Calculated properties

crystal & space group & functional & result \\
\hline
NaSn4S8 & C2/m & r2SCAN+rVV10 & transport spin polarisation P_t (negative for minority spin) 0.00 %; root mean square Fermi velocity 4.90 10⁵ m/s; lowest Drude plasma frequency in any crystal direction 0.37 eV; ρλ product 40.3 10⁻¹⁶ Ω m²; ρ × λ (best axis) 27.1 10⁻¹⁶ Ω m²; intraband plasma frequency for a-axis polarisation 2.99 eV \\
ordered Sr0.5Ca0.5Ga2 & P6/mmm & r2SCAN & transport spin polarisation P_t (negative for minority spin) 0.00 %; lowest Drude plasma frequency in any crystal direction 2.91 eV; largest principal plasma frequency 4.40 eV; ρλ product 19.9 10⁻¹⁶ Ω m²; ρ × λ (best axis) 16.5 10⁻¹⁶ Ω m²; highest ρλ among the transport axes 33.2 10⁻¹⁶ Ω m² \\
MgPd2 & Pnma & r2SCAN+rVV10 & transport spin polarisation P_t (negative for minority spin) 0.00 %; root mean square Fermi velocity 7.90 10⁵ m/s; lowest Drude plasma frequency in any crystal direction 3.73 eV; ρλ product 18.3 10⁻¹⁶ Ω m²; ρ × λ (best axis) 14.7 10⁻¹⁶ Ω m²; highest ρλ among the transport axes 29.6 10⁻¹⁶ Ω m² \\
BiIn2S4 & Imma & r2SCAN+rVV10 & transport spin polarisation P_t (negative for minority spin) 0.00 %; root mean square Fermi velocity 6.30 10⁵ m/s; lowest Drude plasma frequency in any crystal direction 2.74 eV; ρλ product 31.0 10⁻¹⁶ Ω m²; ρ × λ (best axis) 24.6 10⁻¹⁶ Ω m²; highest ρλ among the transport axes 40.6 10⁻¹⁶ Ω m² \\
HgSbTeO6 & P312 & r2SCAN+rVV10 & transport spin polarisation P_t (negative for minority spin) 0.00 %; root mean square Fermi velocity 4.52 10⁵ m/s; lowest Drude plasma frequency in any crystal direction 1.64 eV; ρλ product 35.4 10⁻¹⁶ Ω m²; ρ × λ (best axis) 28.1 10⁻¹⁶ Ω m²; highest ρλ among the transport axes 74.2 10⁻¹⁶ Ω m² \\
Sc3TlN & Pm-3m & r2SCAN & transport spin polarisation P_t (negative for minority spin) 0.00 %; lowest Drude plasma frequency in any crystal direction 2.92 eV; largest principal plasma frequency 2.92 eV; ρλ product 20.3 10⁻¹⁶ Ω m²; ρ × λ (best axis) 20.3 10⁻¹⁶ Ω m²; highest ρλ among the transport axes 20.3 10⁻¹⁶ Ω m² \\
Bi3Sb2Te2 & C2/m & r2SCAN+rVV10 & transport spin polarisation P_t (negative for minority spin) 0.00 %; root mean square Fermi velocity 6.55 10⁵ m/s; lowest Drude plasma frequency in any crystal direction 1.66 eV; ρλ product 43.0 10⁻¹⁶ Ω m²; ρ × λ (best axis) 29.2 10⁻¹⁶ Ω m²; highest ρλ among the transport axes 102.7 10⁻¹⁶ Ω m² \\
BiTe2 & P-3m1 & r2SCAN+D4 & transport spin polarisation P_t (negative for minority spin) 0.00 %; root mean square Fermi velocity 9.98 10⁵ m/s; intraband plasma frequency for a-axis polarisation 6.83 eV; b-axis plasma frequency 6.83 eV; plasma frequency along the c axis 8.11 eV; lowest Drude plasma frequency in any crystal direction 6.83 eV \\
NbS2 & C2/m & r2SCAN+rVV10 & transport spin polarisation P_t (negative for minority spin) 0.00 %; root mean square Fermi velocity 3.06 10⁵ m/s; lowest Drude plasma frequency in any crystal direction 1.15 eV; ρλ product 30.2 10⁻¹⁶ Ω m²; ρ × λ (best axis) 15.6 10⁻¹⁶ Ω m²; highest ρλ among the transport axes 93.2 10⁻¹⁶ Ω m² \\
Sr4Nb5O15 & C2/m & r2SCAN & transport spin polarisation P_t (negative for minority spin) 0.00 %; lowest Drude plasma frequency in any crystal direction 3.59 eV; largest principal plasma frequency 3.73 eV; ρλ product 21.7 10⁻¹⁶ Ω m²; ρ × λ (best axis) 20.8 10⁻¹⁶ Ω m²; highest ρλ among the transport axes 22.7 10⁻¹⁶ Ω m² \\